Computed values

Hf₃Cu₄Si₄ [Immm, #71] | r2SCAN (remark: has imaginary modes) | minimum phonon frequency (negative if imaginary): -31 cm⁻¹ | phonon cut-off frequency ν_max: 414 cm⁻¹
YZn3P3 [P63/mmc] | r2SCAN (remark: has imaginary modes) | minimum phonon frequency (negative if imaginary): -14 cm⁻¹ | phonon cut-off frequency ν_max: 387 cm⁻¹ | highest zone-centre LO frequency: 372 cm⁻¹
BaLa₃Cr₃TiO₁₂ [Pmmm, #47] | r2SCAN+U (remark: has imaginary modes) | minimum phonon frequency (negative if imaginary): -172 cm⁻¹ | phonon cut-off frequency ν_max: 804 cm⁻¹
weberite-type Na₂ZnAlF₇ | r2SCAN (remark: has imaginary modes) | minimum phonon frequency (negative if imaginary): -24 cm⁻¹ | phonon cut-off frequency ν_max: 711 cm⁻¹ | highest zone-centre LO frequency: 711 cm⁻¹